{"formula": "W2S3Se", "sg": "Pm", "xc": "optPBE-vdW", "volume of the conventional unit cell [Å³]": 118.0, "number of formula units Z": 1}
{"formula": "Hf-Be compound Hf3Be", "sg": "P6_3/mmc", "xc": "PET-OMAD-S (machine-learned potential)", "volume of the conventional unit cell (8 atoms) [Å³]": 146.9}
{"formula": "Ba2HfZrS6", "sg": "Fm-3m", "xc": "r2SCAN+rVV10", "volume of the conventional unit cell [Å³]": 996.8, "number of atoms in the cell": 40}
{"formula": "CaBeSi2As4", "sg": "I-4", "xc": "r²SCAN", "volume of the conventional unit cell [Å³]": 365.9, "number of atoms in the cell": 16}
{"formula": "cesium magnesium uranium sulfide Cs2MgU2S6", "sg": "C2/m", "xc": "r2SCAN+rVV10", "volume of the conventional unit cell [Å³]": 665.3, "number of atoms in the cell": 22}
{"formula": "Sr-Rh-Au-Ga compound SrRhAuGa2", "sg": "P4/nmm", "xc": "r²SCAN", "volume of the conventional unit cell [Å³]": 201.9, "number of atoms in the cell": 10}
{"formula": "OsSbS", "sg": "P2_1/c", "xc": "optB88-vdW", "volume of the conventional unit cell [Å³]": 232.5, "number of atoms in the cell": 12}
{"formula": "magnesium cadmium zinc selenide Mg2Cd2ZnSe5", "sg": "Cm", "xc": "GGA-PBEsol", "volume of the conventional unit cell (20 atoms) [Å³]": 523.4, "volume per atom [Å³]": 26.17}
{"formula": "ordered HgSe0.5Te0.5", "sg": "P3m1", "xc": "LAK", "volume of the conventional unit cell [Å³]": 139.1, "number of atoms in the cell": 4}
{"formula": "vanadium platinum boride VPtB", "sg": "Cmcm", "xc": "GGA-PBEsol", "volume of the conventional unit cell [Å³]": 132.3, "number of atoms in the cell": 12}
{"formula": "TaW4Nb", "sg": "P-3m1", "xc": "HSE", "volume of the conventional unit cell [Å³]": 98.22, "number of formula units Z": 1, "volume per atom [Å³]": 16.37}
{"formula": "Cu2SiTe2S", "sg": "Cmc2_1", "xc": "r²SCAN", "volume of the conventional unit cell [Å³]": 546.7, "number of formula units Z": 4, "volume per atom [Å³]": 22.78}
{"formula": "Mn4Ru2Al3Ga3", "sg": "I4/mmm", "xc": "r²SCAN", "volume of the conventional unit cell [Å³]": 327.8, "number of atoms in the cell": 24, "volume per atom [Å³]": 13.66}
{"formula": "barium nickel vanadium oxide BaNiV2O7", "sg": "Pmmn", "xc": "PBE+U", "volume of the conventional unit cell (22 atoms) [Å³]": 334.0, "volume per atom [Å³]": 15.18}
{"formula": "rubidium potassium chloride RbK2Cl3", "sg": "Immm", "xc": "r²SCAN", "volume of the conventional unit cell [Å³]": 393.5, "number of formula units Z": 2, "volume per atom [Å³]": 32.79}
{"formula": "melanothallite (Cu2OCl2)", "xc": "r²SCAN", "volume of the conventional unit cell (40 atoms) [Å³]": 705.6}
{"formula": "lanthanum carbide La3C2", "sg": "P-3m1", "xc": "GGA-PBEsol", "volume of the conventional unit cell (Z = 1) [Å³]": 121.9, "volume per atom [Å³]": 24.37}
{"formula": "Sr-Mg-Pd-Hg compound SrMgPd2Hg", "sg": "I-4m2", "xc": "TM", "volume of the conventional unit cell [Å³]": 220.3, "number of atoms in the cell": 10}
{"formula": "tungsten molybdenum osmium boride WMoOsB", "sg": "Cmc2_1", "xc": "r²SCAN", "volume of the conventional unit cell (16 atoms) [Å³]": 203.5}
{"formula": "Ir-Cu-Au-Be compound Ir2Cu3Au3Be4", "sg": "P4/mmm", "xc": "r²SCAN", "volume of the conventional unit cell [Å³]": 147.8, "number of formula units Z": 1}
{"formula": "barium iron tungsten oxide Ba2FeWO6", "sg": "Fm-3m", "xc": "r²SCAN", "volume of the conventional unit cell [Å³]": 531.2, "number of formula units Z": 4}
{"formula": "V2WO8", "sg": "Pmmn", "xc": "r2SCAN+rVV10", "volume of the conventional unit cell [Å³]": 280.5, "number of formula units Z": 2}
{"formula": "silver ruthenium fluoride AgRuF6", "sg": "R-3", "xc": "r²SCAN", "volume of the conventional unit cell (hexagonal axes, Z = 3) [Å³]": 351.8, "volume per atom [Å³]": 14.66}
{"formula": "Pt-Cu compound Pt5Cu3", "sg": "R-3m", "xc": "BEEF-vdW", "volume of the conventional unit cell (hexagonal axes) [Å³]": 353.8, "number of atoms in the cell": 24}
{"formula": "calcium plutonium fluoride CaPuF6", "sg": "Amm2", "xc": "r²SCAN", "volume of the conventional unit cell (16 atoms) [Å³]": 200.5}
{"formula": "Nb2Ru", "sg": "P4/mmm", "xc": "GGA-PBEsol", "volume of the conventional unit cell (6 atoms) [Å³]": 96.81, "volume per atom [Å³]": 16.13}
{"formula": "lithium barium gallium phosphide LiBaGaP2", "sg": "I-4m2", "xc": "PET-OMat-S (machine-learned potential)", "volume of the conventional unit cell (Z = 2) [Å³]": 216.0}
{"formula": "yttrium sesquitelluride", "sg": "Fddd", "xc": "HSE", "volume of the conventional unit cell [Å³]": 2813, "number of atoms in the cell": 80}
{"formula": "digallium tritelluride", "sg": "P2_1/c", "xc": "r2SCAN+rVV10", "volume of the conventional unit cell [Å³]": 1310, "number of formula units Z": 8}
{"formula": "rhombohedral lanthanum oxyfluoride", "xc": "GGA-PBEsol", "volume of the conventional unit cell (hexagonal axes) [Å³]": 279.3, "number of formula units Z": 6}
{"formula": "Fe4Co8SiGe3", "sg": "Pm-3m", "xc": "PET-OMat-S (machine-learned potential)", "volume of the conventional unit cell (16 atoms) [Å³]": 185.8}
{"formula": "dysprosium iridium silicide DyIr2Si2", "sg": "P4/nmm", "xc": "r²SCAN", "volume of the conventional unit cell (Z = 2) [Å³]": 165.1}